DFT results

Crystal	Symmetry	System	Functional	Remark	Result
Ga$_2$NAs	#115	+4.5% shear deformation between [110] and [001]	optPBE-vdW	-	strain energy per atom 6.779 meV/atom; tangential stress 2.784 GPa
Sc$_2$AgZn$_2$	#127	-	r2SCAN meta-GGA	-	Sc-3d N(E$_F$) per eV per Sc atom 1.38; Ag-4d N(E$_F$) per eV per Ag atom 0.053; Zn-3d N(E$_F$) per eV per Zn atom 0.017
Ba$_5$(AsO$_4$)$_2$(SO$_4$)S	#6	-	r2SCAN meta-GGA	-	bulk-to-shear modulus ratio 2.02; longitudinal wave velocity 4.42 km s⁻¹; transverse elastic wave velocity v$_t$ 2.41 km s⁻¹; mean sound speed 2.69 km s⁻¹; T$_{Debye}$ 307 K; κ$_{min}$ 0.75 W/m·K
CaCoSn$_2$	#129	at p = 6 GPa	HSE06 hybrid DFT	doubtful: the cells may be in different spin or electronic states, so their differences needn't come from the stated change	volume per atom 20.7 Å3/atom
LaPt$_2$GaAl	#119	-	r2SCAN meta-GGA	-	minimum platinum–aluminum bond distance d$_{min}$ 2.54 angstrom; minimum platinum–gallium bond distance d$_{min}$ 2.54 angstrom; minimum lanthanum–platinum bond distance d$_{min}$ 3.29 angstrom
OsTh₂I₂	No. 166	-	r2SCAN+rVV10	-	ε$_1$ at 633 nm 12; imaginary permittivity ε″ at 633 nm 4.1
LiLa(CO$_3$)$_2$	#15	-	r2SCAN meta-GGA	-	mass-specific isochoric heat capacity at 298 K 0.580 kJ/(kg K)
C$_6$H$_6$N$_2$O$_4$Se	#9	-	r2SCAN+D4	-	enthalpy of formation -0.12 eV per atom
TiPtPd	#129	-	MACE-MPA-0 (machine-learned potential)	-	lowest q = 0 optical phonon frequency ν$_{opt}$ (minus sign if imaginary) 72.98 1/cm
CaPt$_2$As$_2$	#129	-	r2SCAN meta-GGA	-	interband contribution to ε$_2$ at 0.5 eV 60; interband contribution to ε$_2$ at 0.75 eV 37; interband contribution to ε$_2$ at 1 eV 28; interband contribution to ε$_2$ at 1.25 eV 28; interband contribution to ε$_2$ at 1.5 eV 24; interband contribution to ε$_2$ at 2 eV 9.8
Sb$_2$Se$_2$Te	#160	I-on-Te substitution ($\mathrm{I_{Te}}$), 1 of 7 replaced	r2SCAN+D3(BJ)	-	unit-cell edge length a 4.160 angstrom; lattice parameter c 29.46 angstrom; average distance from the dopant site to its 3 nearest neighbors 3.219 angstrom; change in cell volume per atom 1.960 %
In$_4$GaAl$_3$Sb$_8$	#42	neutral antisite Al on the In sublattice ($\mathrm{Al_{In}}$), vs. pure elements, 32 atoms/cell	PET-OMAD-S (machine-learned potential)	-	ΔE$_f$ -0.07 eV
hexagonal Rb$_3$Sb	-	conduction electrons	HSE06 + SOC	-	S at carrier concentration 1e+18 cm⁻³ and T = 300 K -260 μV/K; S at carrier concentration 1e+19 cm⁻³ and T = 300 K -100 μV/K; S at carrier concentration 1e+20 cm⁻³ and T = 300 K -29 μV/K
Y5Mg4Cu	P4/mmm	-	r2SCAN meta-GGA	-	resistivity–mean free path product along the worst axis 19.2 ×10⁻¹⁶ Ω m²; transport spin polarisation -7 %
AuTl$_2$	#140	-	r2SCAN meta-GGA	-	modulus of rigidity 8 GPa; modulus of elasticity 23 GPa
HgGa2Ge2Si4Se2	P-3m1	-	r2SCAN+rVV10	-	modulus of rigidity 25 GPa; modulus of elasticity 63 GPa